## Fe2Co4CGe2 (I4/mmm)
PET-OMat-S (machine-learned potential) results
volume of the conventional unit cell (18 atoms): 191.3 Å³

## CdSnI4 (C2/m)
rev-vdW-DF2 results
conventional cell volume: 461.5 Å³
number of atoms in the cell: 12

## V2Mn3Al (Cmmm)
PET-OMat-S (machine-learned potential) results
cell volume: 147.0 Å³
number of formula units Z: 2

## SnSi4C5 (I-4m2)
r2SCAN results
unit cell volume: 226.8 Å³
number of formula units Z: 2

## Ac2HfS5 (Pnma)
r2SCAN results
unit cell volume (32 atoms): 752.3 Å³

## Bi2O2Se (I4/mmm)
rMS-RPBEl results
cell volume: 189.1 Å³
number of formula units Z: 2
volume per atom: 18.91 Å³

## B2PN (I-42d)
GFN1-xTB (tight binding) results
unit cell volume (16 atoms): 138.9 Å³

## distorted trirutile CrTa2O6
r²SCAN+U+rVV10 results
cell volume V (18 atoms): 207.0 Å³
volume per atom: 11.50 Å³

## Ba3Ti2O7 (I4/mmm)
HSE06 results
cell volume (Z = 2): 339.0 Å³

## cubic CsPbBr3 (Pm-3m)
PBEsol results
unit-cell volume: 201.9 Å³
number of atoms in the cell: 5

## LiAlOS (P4/nmm)
r2SCAN results
cell volume V: 113.3 Å³
number of atoms in the cell: 8

## LaRh (Fm-3m)
r2SCAN results
unit cell volume (8 atoms): 197.5 Å³
volume per atom: 24.69 Å³